Computed values

NaLaSe2 [R-3m] / r2SCAN+rVV10 / average Bader volume per Na atom 9.9 Å³ / average Bader volume per La atom 22.0 Å³ / average Bader volume per Se atom 40.1 Å³
BaLaAgTe3 [Cmcm], temp. 300 K / r2SCAN+rVV10 / v_median of heat carriers along the axis of smallest κ 1.4 km/s / median relaxation time τ of the heat carriers in the most thermally resistive direction 16 ps
MgCu2Au [Pmmn] / r²SCAN / Drude plasma energy ħΩ_p 7.40 eV / rms electron group velocity at EF 10.4 ×10⁵ m/s / ρ0λ product 9.79 ×10⁻¹⁶ Ω m² / smallest principal plasma frequency 6.82 eV / ħω_p (max) 8.12 eV / resistivity scaling figure of merit ρλ for the best axis 8.24 ×10⁻¹⁶ Ω m²
K2BaHgAs2 [Pmc21] / r2SCAN+rVV10 / solar absorptance of an opaque sample 66 % / visible transmittance T_vis at a film thickness of 10 nm 42 % / spectral width of the hyperbolic regime 0.00 eV / mean imaginary part of the interband dielectric function from 800 to 2500 nm 2.9
monoclinic NaSbS2, substitutional Yb impurity at the Na site / r2SCAN with HSE06 band edges (remark: further charges may be stable) / (+2/+1) level relative to the valence band maximum 0.41 eV / (+2/+1) level's depth below the conduction band minimum 1.17 eV / (+1/-1) level relative to the valence band maximum 1.21 eV / (+1/-1) level's depth below the conduction band minimum 0.37 eV
V3CrRu4 [Im-3m] / PET-OMat-S (machine-learned potential) / compression modulus 210 GPa
molybdenite (MoS2) [P63/mmc] / r2SCAN+rVV10 / exfoliation energy normalised by in-plane area 22.8 meV Å⁻² / IP of the freestanding monolayer 6.16 eV / net sheet magnetisation of a free-standing layer 0 μB per nm² / calculated ΔE (lowest direct gap − fundamental gap, free-standing 1L) 0.04 eV / calculated ΔEg (free-standing 1L − bulk) 0.75 eV
AgP10 [P-1] / r2SCAN+rVV10 / bulk layer spacing d 9.81 Å / d_min (interlayer, atom to atom) 3.19 Å
La2Zn2Al3 [C2/m] / r²SCAN / electric field gradient Vzz at La 5.30 ×10²¹ V/m² / asymmetry parameter η of the La EFG tensor 0.30 / magnitude of the La quadrupole coupling constant 26.4 MHz / frequency of the uppermost La NQR line 5.61 MHz / electric field gradient Vzz at Zn -2.83 ×10²¹ V/m² / asymmetry parameter η of the Zn EFG tensor 0.91
Sc4Ru2CuGa [R-3m] / r²SCAN / reflectance dip wavelength 660 nm / reflectance at the dip 39 %
Cu2ZnSiSe2S2 [Fmm2], electron carriers / HSE06 + spin-orbit coupling / maximum S²σ/τ at 300 K 4.5 ×10¹⁰ W/(m K² s) / maximum S²σ/τ at 600 K 18 ×10¹⁰ W/(m K² s) / maximum S²σ/τ at 900 K 39 ×10¹⁰ W/(m K² s)
TaW [Imma] / r²SCAN / CIE L* 78 / a* coordinate in CIELAB color space 1 / b* value 2 / CIELAB chroma C* 2
TiP [P63/mmc], (10-10)-oriented surface / r²SCAN / work function Φ 4.42 eV
Sc5MgCo4 [P4/mmm] / r²SCAN / V/N 17.2 Å³/atom
K3LiIrO4 [C2/c], temp. 300 K / r²SCAN / phononic part of the thermal conductivity for heat flow along the crystallographic a axis 2.0 W/(m K) / κL along b 1.0 W/(m K) / lattice thermal conductivity along [001] 1.5 W/(m K)
HgAl2S4 [I-4] / r²SCAN / stiffness matrix element C16 1.6 GPa